{"compound": "TiAlRu₂", "space_group": "No. 123", "method": "DFT-PBEsol", "cell volume (Z = 1) [Å³]": 54.63}
{"compound": "TlLaSe₄", "space_group": "No. 125", "method": "r2SCAN+rVV10", "unit cell volume [Å³]": 340.1, "number of formula units Z": 2}
{"compound": "RbKTl₂Au₄Te₄", "space_group": "No. 12", "method": "HISS", "volume of the unit cell [Å³]": 758.2, "number of atoms in the cell": 24, "volume per atom [Å³]": 31.59}
{"compound": "ScZrV₂O₆", "space_group": "No. 1", "method": "r2SCAN+U", "unit cell volume [Å³]": 113.3, "number of formula units Z": 1}
{"compound": "Ag", "method": "SCAN", "cell volume [Å³]": 68.49, "number of atoms in the cell": 4}
{"compound": "NiZnAl₄", "space_group": "No. 141", "method": "DFT-PBEsol", "volume of the unit cell [Å³]": 382.4, "number of atoms in the cell": 24, "volume per atom [Å³]": 15.93}
{"compound": "GaAlAsSb", "space_group": "R3m", "method": "DFT-PBEsol", "unit cell volume (hexagonal axes) [Å³]": 308.8, "number of atoms in the cell": 12, "volume per atom [Å³]": 25.74}
{"compound": "KCd₄Sb₃", "space_group": "No. 166", "method": "r2SCAN+rVV10", "unit cell volume (hexagonal axes, Z = 3) [Å³]": 730.6, "volume per atom [Å³]": 30.44}
{"compound": "Hg₃Zn₃S₂Se₄", "space_group": "No. 156", "method": "DFT (LDA)", "unit cell volume (Z = 1) [Å³]": 282.8}
{"compound": "CSi₃", "space_group": "No. 156", "method": "PET-MAD-S 1.6 (machine-learned potential)", "conventional cell volume (4 atoms) [Å³]": 58.18}
{"compound": "NiB", "space_group": "Cmcm", "method": "DFT-PBEsol", "cell volume (Z = 4) [Å³]": 62.72}
{"compound": "body-centered cubic Na", "method": "AM05", "cell volume V (2 atoms) [Å³]": 74.38}
{"compound": "Ba₂Ca₄Si₃GeO₁₄", "space_group": "No. 6", "method": "MACE-MPA-0 (machine-learned potential)", "unit cell volume [Å³]": 391.3, "number of formula units Z": 1}
{"compound": "GaAl₂P₃", "space_group": "No. 20", "method": "DFT-PBEsol", "volume of the unit cell (Z = 4) [Å³]": 488.4, "volume per atom [Å³]": 20.35}
{"compound": "SrCO3", "space_group": "R3m", "method": "SCAN", "unit cell volume (hexagonal axes) [Å³]": 190.0, "number of atoms in the cell": 15, "volume per atom [Å³]": 12.66}
{"compound": "Pt2ZrS6", "space_group": "P-31m", "method": "HSE06+D3", "volume of the conventional unit cell (9 atoms) [Å³]": 177.6}
{"compound": "Hf2Sb2N", "space_group": "P-3m1", "method": "DFT-r2SCAN", "unit cell volume (Z = 1) [Å³]": 103.0}
{"compound": "K₂Cd₂Ge₂O₇", "space_group": "No. 20", "method": "PBE0", "unit cell volume [Å³]": 866.8, "number of formula units Z": 4, "volume per atom [Å³]": 16.67}
{"compound": "LuWO₄", "space_group": "No. 88", "method": "PET-MAD-S 1.6 (machine-learned potential)", "volume of the conventional unit cell [Å³]": 287.9, "number of atoms in the cell": 24}
{"compound": "Li₂CuW₂O₈", "space_group": "No. 2", "method": "r2SCAN+U", "volume of the unit cell (13 atoms) [Å³]": 139.0}
{"compound": "KNbMoO₆", "space_group": "No. 8", "method": "DFT-r2SCAN", "cell volume [Å³]": 252.4, "number of atoms in the cell": 18}
{"compound": "Ga₄As₃N", "space_group": "No. 215", "method": "DFT-r2SCAN", "cell volume (8 atoms) [Å³]": 155.5}
{"compound": "double perovskite LiLa₂RuO₆", "method": "DFT-r2SCAN", "volume of the conventional unit cell [Å³]": 245.6, "number of atoms in the cell": 20}
{"compound": "BaSrAu₂Sn", "space_group": "No. 5", "method": "DFT-PBEsol", "unit cell volume [Å³]": 278.6, "number of atoms in the cell": 10, "volume per atom [Å³]": 27.86}